Calculated properties

Au1 Pd4 Y1 (F-43m), 197Au Mössbauer effect by r2SCAN → quadrupole splitting (Au) 0.00 mm/s